C on O's site in rutile HfO2 (space group P42/mnm) (in the growth that favours it most) was studied in r²SCAN with HSE06 band edges (remark: further charges may be stable), where its formation energy (charge -2, Fermi level at VBM) equals 10.64 eV. A F atom occupying a S lattice site in K3O3SV (space group P21/m) (Δμ at the growth limit of lowest defect ΔHf) was studied in r²SCAN with HSE06 band edges, where its formation energy (charge +1, Fermi level at VBM) equals -1.59 eV, its formation energy (charge 0, Fermi level at VBM) equals 1.52 eV and its formation energy (charge -1, Fermi level at VBM) equals 5.48 eV.